Computed values

Q: What does r²SCAN give for tetragonal Ga1 Mg3 Pd2 (P4/mmm)?
A: The mean Bader basin volume (Mg) is 5.8 Å³, the mean Bader basin volume (Pd) is 27.2 Å³ and the mean Bader basin volume (Ga) is 27.5 Å³.

Q: What does GGA-PBEsol give for rhombohedral Al1 In5 N7 Sb1 (R3m)?
A: The volume is 12 Å³/atom.

Task: estimate the GGA-PBEsol result for trigonal Be2 Ni1 (P-3m1).
Answer: net moment 0.0 μB/atom

Q: What does WC give for tetragonal Al2 Ga1 N4 Sc1 (P-42m) (+1% biaxial strain in the (001) plane)?
A: The calculated band gap is 2.9 eV.

Q: What does r²SCAN give for rhombohedral Fe6 Pd12 Zn1 (R-3)?
A: The mean Bader basin volume (Fe) is 11.1 Å³, the mean Bader basin volume (Pd) is 15.9 Å³ and the mean Bader basin volume (Zn) is 11.5 Å³.

Q: What does r2SCAN+rVV10 give for C17H10F6N2NiOS2 (P-1)?
A: The mean Bader charge (F) is -0.68 e.

Task: estimate the r2SCAN+rVV10 result for non-crystalline titanium tantalum oxide (Ti₀.₇₂Ta₀.₂₈O₂.₁₄) (remark: a learned potential made the glass).
Answer: density 5.273 g/cm³, Young's modulus 107.730 GPa, mean coordination of the cations 5.620, mean bond length 1.947 Å and formation energy -3.199 eV/atom

Task: estimate the r²SCAN result for Fe5NiAl6 (Cmmm).
Answer: site moments (Ni) -0.07 μB

Q: What does HSE give for tetragonal As1 Nb1 O5 (P4/n) (temperature: 300)?
A: The lattice thermal conductivity in its best direction at 300 K by the Boltzmann equation in HSE06 is 9.80 W/(m K), the mean lattice thermal conductivity with one isotope of each element at 300 K by the Boltzmann equation in HSE06 is 8.03 W/(m K), the share of the heat-carrying phonons' scattering that is by four-phonon collisions at 300 K by the Boltzmann equation in HSE06 is 8.0 %, the free path beyond which half of the heat is carried at 300 K by the Boltzmann equation in HSE06 is 29.9 nm, the lattice thermal conductivity along a at 300 K by the Boltzmann equation in HSE06 is 9.80 W/(m K) and the lattice thermal conductivity along b at 300 K by the Boltzmann equation in HSE06 is 9.80 W/(m K).

Task: estimate the PET-OMAD-S (machine-learned potential) result for a neutral tellurium monovacancy (next to 3 La, 1 Sc and 2 Y) in monoclinic La3 Sc1 Te6 Y2 (C2/m) (36-atom cell, from the pure elements).
Answer: defect formation energy 3.1 eV

Q: What does r²SCAN give for rhombohedral Ca1 O3 Ti1 (R-3)?
A: The net moment is 0.0 μB/atom.

Task: estimate the HSE result for P (Imma).
Answer: calculated band gap 0.0 eV
Experimentally, P (black phosphorus, Cmce) has a band gap of 0.3 eV (bulk).

Task: estimate the r2SCAN+rVV10 with HSE06 band edges result for a nitrogen-on-sulfur substitution in monoclinic Ba2 P2 S6 (P2₁/c) (site 4e at 0.14 0.21 0.96, in the growth that favours it most).
Answer: formation energy with Fermi level at valence band top (charge +2) 2.00 eV, formation energy with Fermi level at valence band top (charge +1) 1.57 eV, formation energy with Fermi level at valence band top (charge 0) 2.41 eV and formation energy with Fermi level at valence band top (charge -1) 3.73 eV

Task: estimate the LDA result for orthorhombic Ir5 Nb2 Ta2 (Immm) (remark: doubtful: it includes the strain energy of another functional's geometry).
Answer: energy of formation -0.5 eV/atom

Task: estimate the r²SCAN result for monoclinic Ga1 Sc4 Zn1 (P2₁/m).
Answer: net moment 0.0 μB/atom

Task: estimate the r²SCAN result for 3C-SiC.
Answer: mean linear thermal expansion (1000 K) 5.0 ppm/K and mean linear thermal expansion (1300 K) 5.2 ppm/K